First-principles data

At the MACE-MPA-0 (machine-learned potential) level, Ge₂HfSnO₆ (I4/m) shows a volume of the conventional unit cell of 259.2 Å³ and a number of atoms in the cell of 20.
At the r2SCAN+U level, Co₂(SO₄)₃ (Pbcn) shows a volume of the unit cell (68 atoms) of 827.6 Å³.